DFT results

MnInZrTe3 in Cmcm; r²SCAN+rVV10; energy above the hull (EAH): 58 meV/atom; cohesive energy per atom: 3.93 eV atom⁻¹; total DOS at the Fermi energy: 0.39 per eV per atom; unenhanced Sommerfeld coefficient γ: 5.52 mJ/(mol K²); density: 6.37 g/cm^3; formation energy with SOC: -0.658 eV atom⁻¹
ErZn₃ in Pnma; DFT (r2SCAN); energy above the hull (EAH): 0.0 meV/atom; total DOS at the Fermi energy: 0.40 per eV per atom; unenhanced Sommerfeld coefficient γ: 3.76 mJ/(mol K²); density: 8.60 g/cm^3
Ta3Si in P42/n; DFT (r2SCAN); vibrational entropy at 50 K: 11.6 J/(mol K); vibrational entropy at 100 K: 42.0 J/(mol K); vibrational entropy at 200 K: 91.6 J/(mol K); vibrational entropy at 298 K: 126.4 J/(mol K); vibrational entropy at 600 K: 192.4 J/(mol K); vibrational entropy at 1000 K: 242.8 J/(mol K)
B₂BaGeSe₆ in P1; DFT (r2SCAN); vibrational entropy at 50 K: 45 J/(mol K); vibrational entropy at 100 K: 121 J/(mol K); vibrational entropy at 200 K: 237 J/(mol K); vibrational entropy at 298 K: 320 J/(mol K); vibrational entropy at 600 K: 481 J/(mol K); vibrational entropy at 1000 K: 605 J/(mol K)
Ag₄Br₃F₂ in C2/c; DFT (r2SCAN); energy above the hull (EAH): 38 meV/atom; cohesive energy per atom: 2.63 eV atom⁻¹; total DOS at the Fermi energy: 0.36 per eV per atom; unenhanced Sommerfeld coefficient γ: 7.56 mJ/(mol K²); density: 5.80 g/cm^3
Ir₂La₃Pd₂Si₄ in Immm; DFT (r2SCAN); energy above the hull (EAH): 0.0 meV/atom; cohesive energy per atom: 5.88 eV atom⁻¹; total DOS at the Fermi energy: 0.61 per eV per atom; unenhanced Sommerfeld coefficient γ: 15.7 mJ/(mol K²); density: 8.52 g/cm^3; formation energy with SOC: -1.067 eV atom⁻¹
Al₅NbNi₄ in P4/mmm; DFT (r2SCAN); energy above the hull (EAH): 25 meV/atom; cohesive energy per atom: 4.92 eV atom⁻¹; total DOS at the Fermi energy: 0.37 per eV per atom; unenhanced Sommerfeld coefficient γ: 8.6 mJ/(mol K²); density: 6.05 g/cm^3
B₂Os₂Sm in Fddd; DFT (r2SCAN) (remark: 4f levels left out); energy above the hull (EAH): 0.0 meV/atom; total DOS at the Fermi energy: 0.31 per eV per atom; unenhanced Sommerfeld coefficient γ: 3.70 mJ/(mol K²); density: 12.36 g/cm^3; formation energy with SOC: -0.530 eV atom⁻¹